formula  symmetry  method  hyperbolic bandwidth [eV]  mean ε2 over 800–2500 nm (interband only, no Drude term)
orthorhombic intermetallic BaIrCuAl5  Imm2, #44  r2SCAN  0.00  36
monoclinic intermetallic Ba3Mg2Zn4  C2/m, #12  r2SCAN  0.00  38
hexagonal strontium iron germanide (SrFe3Ge2)  P6_3/mmc, #194  r2SCAN  0.00  24
orthorhombic intermetallic YAg6Sn6  Immm, #71  r2SCAN  0.00  55
orthorhombic gallium aluminum silicide (GaAl14Si)  Amm2, #38  r2SCAN  0.00  114
YAu2Al3  C2/m  r2SCAN  0.00  42
CaY2Ag3In3  Amm2  r2SCAN  0.00  36
monoclinic intermetallic SnBi  C2/m, #12  r²SCAN+rVV10  0.00  60
MgPd5P2  Immm  r2SCAN  0.00  36
Sc2PdZn6  C2/m  r2SCAN  0.00  51
tetragonal calcium rhodium zinc germanide (Ca2RhZn3Ge4)  P-4m2, #115  r2SCAN  0.00  33
orthorhombic intermetallic NaAu2Ga4  Pnma, #62  r2SCAN  0.00  60
tetragonal intermetallic Mg5AgIn8  I-4, #82  r2SCAN  0.00  96
orthorhombic niobium vanadium boride (Nb3VB7)  Cmcm, #63  r2SCAN  0.00  61
MgPd6As4  P-6m2  r2SCAN  0.00  48
YAsS  P4/nmm  r2SCAN  0.93  6.2